Computed values

AgMgGaTe3 (space group Cc) by DFT (r2SCAN) -> unit cell volume (24 atoms) 762.2 Å³
orthorhombic indium selenide InSe (space group No. 58) by DFT-PBEsol (remark: doubtful: it relaxed to a cell whose proportions differ from the given one's by over 8%) -> unit cell volume (Z = 4) 204.0 Å³
NaTcO(AsO4) (space group Pnma) by DFT (r2SCAN) -> unit cell volume 404.8 Å³, number of formula units Z 4, volume per atom 12.65 Å³
hexagonal tantalum carbide TaC (space group No. 186) by DFT-PBEsol -> unit cell volume (Z = 8) 220.2 Å³, volume per atom 13.76 Å³
Sr2MnVO6 (space group Fm-3m) by r2SCAN+U -> unit cell volume (40 atoms) 462.0 Å³, volume per atom 11.55 Å³
MgCdZn2Se4 (space group Cm) by DFT-PBEsol -> unit cell volume 395.8 Å³, number of formula units Z 2
tetragonal GeSb2Te4 (space group No. 119) by DFT-PBEsol -> unit cell volume (14 atoms) 427.1 Å³, volume per atom 30.50 Å³
Li3VO4 (space group P2/c) by PET-OMAD-S (machine-learned potential) -> unit cell volume (16 atoms) 133.1 Å³
tetragonal holmium nickel silicide HoNi9Si2 (space group No. 141) by DFT-PBE -> unit cell volume (Z = 4) 583.2 Å³
rhombohedral sodium nickel gallium fluoride NaNiGaF6 (space group No. 146) by r2SCAN+U -> unit cell volume (hexagonal axes, 27 atoms) 328.6 Å³
monoclinic cesium zinc selenide Cs4ZnSe3 (space group No. 11) by r2SCAN+rVV10 -> unit cell volume (16 atoms) 655.4 Å³, volume per atom 40.96 Å³
monoclinic yttrium niobium oxide YNbO4 (space group No. 13) by DFT-PBEsol -> unit cell volume (12 atoms) 144.2 Å³, volume per atom 12.01 Å³